DFT results

We ran DFT (r2SCAN) on NiZrMg14 (space group P-6m2) and found that its small-sphere absorption in water over the 400–700 nm range is 12 μm²/μm³ and its small-sphere absorption in water over the 700–1350 nm range is 2.7 μm²/μm³. We ran DFT (r2SCAN) on Al2Rh3Ta (space group P4/mmm) and found that its small-sphere absorption in water over the 400–700 nm range is 16 μm²/μm³ and its small-sphere absorption in water over the 700–1350 nm range is 5.7 μm²/μm³. We ran DFT (r2SCAN) on Ni8ZrY3 (space group R3m) and found that its small-sphere absorption in water over the 400–700 nm range is 14 μm²/μm³ and its small-sphere absorption in water over the 700–1350 nm range is 3.6 μm²/μm³. When RhYSi (space group P21/c) is calculated with DFT (r2SCAN), the small-sphere absorption in water over the 400–700 nm range is 15 μm²/μm³ and the small-sphere absorption in water over the 700–1350 nm range is 5.1 μm²/μm³. We ran r2SCAN+U on CaFeO3 (calcium ferrate(IV)) (space group Imma) and found that its small-sphere absorption in water over the 400–700 nm range is 16 μm²/μm³ and its small-sphere absorption in water over the 700–1350 nm range is 13 μm²/μm³. When NbIr7 (space group Fm-3m) is calculated with DFT (r2SCAN), the small-sphere absorption in water over the 400–700 nm range is 7.7 μm²/μm³ and the small-sphere absorption in water over the 700–1350 nm range is 2.7 μm²/μm³. We ran DFT (r2SCAN) on SrCu2In3 (space group Cmcm) and found that its small-sphere absorption in water over the 400–700 nm range is 12 μm²/μm³ and its small-sphere absorption in water over the 700–1350 nm range is 3.5 μm²/μm³. We ran DFT (r2SCAN) on Ba2CuAu (space group Pmc21) and found that its small-sphere absorption in water over the 400–700 nm range is 32 μm²/μm³ and its small-sphere absorption in water over the 700–1350 nm range is 7.3 μm²/μm³.